First-principles data

| Formula | Space group | System | Theory | Result |
|---|---|---|---|---|
| VAu$_6$Ag | P4/mmm | point defect v$_\text{Au}$[0] (next to 4 Ag and 8 Au), 32-atom host supercell | r²SCAN+rVV10 | density of states within about 0.4 eV of the Fermi level 0.520 states/eV per atom; net spin moment of the cell 0.000 μB; largest spin moment on one atom 2.684 μB |
| Ti3O | R32 | at 2 GPa | r2SCAN | density of states within about 0.4 eV of the Fermi level 0.668 states/eV per atom |